DFT results

We ran r²SCAN on orthorhombic C1 Mn5 Si1 [Cmcm] and found that its field gradient Vzz (Si) is 2.97 ×10²¹ V/m², its field gradient's asymmetry (Si) is 0.87, its field gradient Vzz (C) is -0.65 ×10²¹ V/m² and its field gradient's asymmetry (C) is 0.95.
We ran r²SCAN on orthorhombic intermetallic IrPtZnGa [Pmmm] and found that its nearest neighbours (Ir–Ga) is 2.63 Å and its nearest neighbours (Pt–Zn) is 2.63 Å.
We ran r²SCAN on tetragonal Cl2 Nd1 O2 Pr1 [P4mm] and found that its electron mass (in the ab plane) is 0.46 m_e and its electron mass (along c) is 0.71 m_e.
We ran HSE06 with spin–orbit coupling on orthorhombic tantalum iron phosphide TaFeP [Pnma] and found that its undoped Seebeck coefficient (c, 300 K) is 5 μV/K, its undoped Seebeck coefficient (c, 600 K) is 9 μV/K and its undoped Seebeck coefficient (c, 900 K) is 13 μV/K.
We ran r²SCAN on cubic intermetallic TiVMoPt [F-43m] and found that its permittivity at 633 nm (ε1) is 9.1 and its permittivity at 633 nm (ε2) is 40.
When cubic AlP(100) on a rhombohedral KLaO2(10-14) substrate, fit 2 is calculated with r2SCAN+rVV10, the work of separation is 1.63 J/m², the shortest distance across is 1.78 Å and the interface dipole is 3.36 eV.
We ran r2SCAN+U on monoclinic americium tantalum vanadium oxide Am2TaVO6 [P2_1/c] and found that its states at Fermi level with spin-orbit coupling is 0.91 per eV per atom.
We ran GGA-PBEsol on orthorhombic intermetallic NbRuMo2 [Imm2] and found that its lowest optical phonon at the zone centre (negative if imaginary) is 90.04 cm⁻¹, its electron-phonon coupling constant λ is 1.087 and its electrons' mean free path at 300 K is 2.882 nm.
When an oxygen monovacancy in monoclinic barium strontium tungsten oxide Ba2SrWO6 [C2/m] (Wyckoff position 8j (0.04, 0.27, 0.32)) is calculated with r2SCAN with HSE06 band edges (remark: further charges may be stable), the unpaired electrons (charge +2) is 0.00 and the unpaired electrons (charge +1) is 1.
When monoclinic Al1 O12 P2 S1 Ta1 [Cc] is calculated with r²SCAN, the powder d is 1.49 pm/V, the largest d with pump and harmonic polarised alike is 2.22 pm/V and the Miller ratio is 0.246 pm/V.
When orthorhombic calcium magnesium oxide CaMgO2 [Pmmn] ((001) biaxial strain, ε = +1.6%) is calculated with HSE, the theoretical band gap is 5.72 eV.
We ran r2SCAN with spin–orbit coupling on CB electrons in tetragonal Ba1 F1 Mg1 P1 [P4/nmm] and found that its highest power factor over relaxation time (300 K) is 3.1 ×10¹⁰ W/(m K² s), its highest power factor over relaxation time (600 K) is 8.7 ×10¹⁰ W/(m K² s) and its highest power factor over relaxation time (900 K) is 16 ×10¹⁰ W/(m K² s).
When orthorhombic zirconium nickel silicide Zr2NiSi3 [Fmmm] is calculated with r²SCAN, the states at the Fermi level per eV per atom of its element (Zr 4d) is 0.31, the states at the Fermi level per eV per atom of its element (Ni 3d) is 0.17 and the states at the Fermi level per eV per atom of its element (Si 3p) is 0.046.
When orthorhombic ordered Mo0.375W0.625 [Pmm2] is calculated with r²SCAN, the density of states within about 0.2 eV of the Fermi level is 0.356 states/eV per atom.
When orthorhombic titanium vanadium carbide Ti2VC3 [Immm] is calculated with HISS, the lowest optical phonon at the zone centre (negative if imaginary) is 233.4 cm⁻¹.
When triclinic C18H10Cl2O2S2 [P-1] (-3.6% [100] uniaxial strain, lateral dimensions fixed) is calculated with LAK (remark: doubtful), the hole mass (harmonic mean over directions) is 6.786 m_e.
We ran r²SCAN on hexagonal intermetallic Ti5In [P-62m] and found that its lowest optical phonon at the zone centre (negative if imaginary) is 124.9 cm⁻¹.
When rhombohedral potassium lutetium niobium oxide KLu2NbO6 [R3] is calculated with r2SCAN+D3(BJ)-ATM, the mean electronic relative permittivity is 3.934, the long-wavelength refractive index (mean over directions) is 1.984 and the birefringence (extraordinary less ordinary index) is -0.054.
We ran r2SCAN with spin–orbit coupling on tetragonal intermetallic CoNiPd [I4mm] and found that its orbital moments (spins along c, Co) is 0.095 μB, its orbital moments (spins along c, Ni) is 0.056 μB, its orbital moments (spins along a, Co) is 0.078 μB and its orbital moments (spins along a, Ni) is 0.047 μB.
We ran PET-OMAD-S (machine-learned potential) on MoRh5 [P-62m] and found that its lowest optical phonon at the zone centre (negative if imaginary) is 163.6 cm⁻¹.
When the tetragonal ZrSiS(001)/cubic CaS(100) interface is calculated with r2SCAN+rVV10 with HSE06 band edges (remark: this method failed a lab check: a barrier's change between two metals on one substrate), the electron barrier is 2.64 eV and the hole barrier is 0.76 eV.
We ran r2SCAN with HSE06 band edges on a silver-on-lanthanum antisite defect in hexagonal Ag1 La3 Se7 Si1 [P6_3] (optimal growth conditions for forming the defect) and found that its formation energy with Fermi level in mid gap is 0.64 eV.
When cubic calcium zinc oxide CaZn7O12 [Im-3] is calculated with WC, the formation energy is -0.99 eV per atom.
We ran r²SCAN on Y5AuGa4 [P4/mmm] and found that its states at the Fermi level per eV per atom of its element (Y 4d) is 0.54, its states at the Fermi level per eV per atom of its element (Au 5d) is 0.14, its states at the Fermi level per eV per atom of its element (Ga 4s) is 0.046 and its states at the Fermi level per eV per atom of its element (Ga 4p) is 0.24.